Calculated properties

crystal & symmetry & functional & result \\
\hline
Mg4MoPt15 & P4/mmm, No. 123 & r2SCAN & quadrupole asymmetry parameter for molybdenum 0.00 \\
Mo2FePt & P4/mmm & r2SCAN & quadrupole asymmetry parameter for molybdenum 0.00; iron electric field gradient (V_zz) -2.27 ×10²¹ V/m²; quadrupole asymmetry parameter for iron 0.00 \\